According to DFT-HSE06, δ-AlO$_2$H (Pmn2$_1$, orthorhombic) has a calculated E$_{gap}$ of 7.86 eV.

At the DFT-r2SCAN level, AuTiZr (Imma, orthorhombic) shows a V/N of 18.9 Å^3/atom.

According to DFT-PBEsol, NbIrNiZn (I-4m2) has a lowest zone-centre optic mode frequency (negative when imaginary) of 158.4 1/cm.

At the DFT-r2SCAN level, Au$_{10}$LaCa (Pmmm, orthorhombic) shows a width of the energy range where the principal components of Re ε differ in sign of 0.00 eV and an average interband ε₂ between 800 and 2500 nm of 31.

According to r2SCAN+rVV10, C9H6FNO2 (P21/c) has a m$_h$* (∥ a) of 0.85 m_0.

According to r2SCAN+rVV10, BiTlSe$_2$ (R$\bar{3}$m, rhombohedral) has an energy above the ground-state hull of 0.0 meV/atom, a cohesion energy of 3.08 eV/atom, a D$_{calc}$ of 8.05 g/cm³ and a formation energy E$_f$ calculated with spin–orbit coupling (SOC) of -0.404 eV/atom.

At the DFT-HSE06 level, oxygen-site nitrogen (NO) in Li$_2$HPO$_3$·H$_2$O (P2$_1$/c, monoclinic) (site 4e at 0.26 0.14 0.25) shows an ε(+/−) − E$_v$ of 4.50 eV and an E$_c$ − ε(+/−) of 3.41 eV.

According to DFT-r2SCAN, BaCm$_2$Si$_3$O$_{10}$ (P2$_1$/m, monoclinic) has a n(Ba 5p) per atom summed over filled states of 5.9, an occupied Ba 5p band centre relative to the VBM of -11.35 eV, a Cm 6d orbital occupancy per atom of 1.1, a mean energy of filled Cm 6d states referenced to the top of the valence band of -3.64 eV, a Cm 5f orbital occupancy per atom of 7.1 and a mean energy of filled Cm 5f states referenced to the top of the valence band of -0.70 eV.

Experiment gives SrO (Fm-3m) a cohesive energy of 1002 kJ/mol (heats of formation). Experiment gives SrO (rock salt, Fm-3m) a density of 5.009 g/cm³ (298 K, X-ray density). At the DFT-r2SCAN level, SrO (P63/mmc) shows an energy above the ground-state hull of 86 meV/atom, a cohesion energy of 5.21 eV/atom and a D$_{calc}$ of 4.24 g/cm³.

According to DFT-r2SCAN, AgSc$_3$N (Imma, orthorhombic) has a ρλ figure of merit along the worst transport axis of 25.3 ×10⁻¹⁶ Ω m².

At the DFT-r2SCAN level, MgCa$_2$SbO$_6$ (P2$_1$/c, monoclinic) shows a μ$_{0M}$ of 0.097 T and a DOS spin polarization at E$_F$ of -100 %.

According to DFT-r2SCAN, ordered Ag$_3$In$_{0.5}$Al$_{0.5}$ (P4/mmm, tetragonal) has a reflectivity at 450 nm of 68 %, a reflectivity at 550 nm of 78 %, a reflectivity at 633 nm of 84 % and a reflectivity at 650 nm of 84 %.

According to r2SCAN+rVV10, ZnNiSrBa (R3m, rhombohedral) has a V$_{zz}$ at the Zn nucleus of 6.64 ×10²¹ V/m², an EFG asymmetry (Zn) of 0.00, an abs(C$_Q$) for Zn of 19.6 MHz and a highest-frequency Zn NQR line of 5.88 MHz.

At the DFT-r2SCAN level, Au$_5$Sc$_4$Sr (P4/mmm, tetragonal) shows an imaginary part of the dielectric constant due to interband transitions at 0.5 eV of 111, an imaginary part of the dielectric constant due to interband transitions at 0.75 eV of 42, an imaginary part of the dielectric constant due to interband transitions at 1 eV of 15, an imaginary part of the dielectric constant due to interband transitions at 1.25 eV of 9.1, an imaginary part of the dielectric constant due to interband transitions at 1.5 eV of 6.7 and an imaginary part of the dielectric constant due to interband transitions at 2 eV of 6.5.

At the r2SCAN+rVV10 level, C16H10ClN3O2Zn (P21/m) shows an electron effective mass m$_n$* (density of states) of 2.6 m_0, a N$_c$ at 300 K of 1e+20 per cm³, an energy offset of the second conduction band from the first of 0.04 eV, an effective mass of holes of 2.1 m_0, a m$_h$* (DOS) of 3.0 m_0 and an effective DOS N$_v$ (T = 300 K) of 1.3e+20 per cm³.

At the DFT-HSE06 level, a titanium–silicon defect pair (TiZr–SiZr) in baddeleyite (ZrO$_2$) (remark: some electrons of Si_Zr–Ti_Zr(-2) may be the host's own) shows an ε(−/2−) − E$_v$ of 4.95 eV and an E$_c$ − ε(−/2−) of 0.26 eV.

At the DFT-HSE06 level, gallium-site manganese (MnGa) in amorphous indium-gallium-zinc-oxygen (14.3 at.% In, 14.3 at.% Ga, 14.3 at.% Zn and 57.1 at.% O) (mean over sites) (remark: this method missed its lab check; a learned potential made the glass) shows a vertical charge transition level above the VBM, charge +1 to 0 of 2.68 eV, an E$_C$ − E$_t$, vertical transition +1 → 0 of 0.05 eV, a vertical charge transition level above the VBM, charge 0 to +1 of 0.10 eV and an E$_C$ − E$_t$, vertical transition 0 → +1 of 2.59 eV.

According to DFT-r2SCAN, Sn$_3$Sr$_2$O$_8$ (P6$_3$mc, hexagonal) has a modulus of rigidity of 30 GPa and a modulus of elasticity in tension of 82 GPa.

At the r2SCAN+rVV10 level, SnH$_2$F$_2$ (P2$_1$, monoclinic) shows a V$_{zz}$ at the Sn nucleus of -24.5 ×10²¹ V/m² and an EFG asymmetry (Sn) of 0.16.

At the DFT-r2SCAN level, Cu2SF (Imma) shows a minimum Cu–F interatomic distance of 2.06 Å and a minimum Cu–S interatomic distance of 2.21 Å.

Measurements on La2O3 (P-3m1) find an electronic permittivity of 4 (from refractive index squared). Measurements on La2O3 (phase not stated) find a refractive index of 1.88 (at 525 nm, approximate, for 500-550 nm). According to DFT-r2SCAN, La$_2$O$_3$ (Pnma, orthorhombic) has an ε$_∞$ (isotropic average) of 4.702 and a directionally averaged long-wavelength refractive index of 2.168.

At the DFT-r2SCAN level, PdSrGeN (P4/nmm, tetragonal) shows a plasma frequency along the a axis of 3.7 eV and a ħω_p,c of 2.5 eV.

According to DFT-r2SCAN, SnSc$_4$C$_2$As (P$\bar{6}$m2, hexagonal) has a Sc 3d partial density of states at the Fermi level per eV per Sc atom of 0.18, a Sn 5s partial density of states at the Fermi level per eV per Sn atom of 0.031, a Sn 5p partial density of states at the Fermi level per eV per Sn atom of 0.27, a C 2p partial density of states at the Fermi level per eV per C atom of 0.024, an As 4s partial density of states at the Fermi level per eV per As atom of 0.006 and an As 4p partial density of states at the Fermi level per eV per As atom of 0.44.

According to r2SCAN+U, InMn$_2$O$_5$ (Pbam, orthorhombic) has a VB1–VB2 splitting in the spin channel of the VBM of 0.29 eV.